the study of adsorption in HSE06+D4 (starting from r2SCAN's structures) gives the monoclinic Cu7Bi8S15 (001) surface (Pm) a H* adsorption energy ΔE_ads (hybrid DFT, HSE06+D4) of 0.05 eV, a S* adsorption energy ΔE_ads (hybrid DFT, HSE06+D4) of 0.81 eV and a HSE06-D4 adsorption energy of H relative to that of S of -0.76 eV. the study of adsorption in HSE06+D4 (starting from r2SCAN+rVV10's structures) gives the monoclinic SnLa2Te (001) surface (C2/c) a H* adsorption energy ΔE_ads (hybrid DFT, HSE06+D4) of -0.23 eV.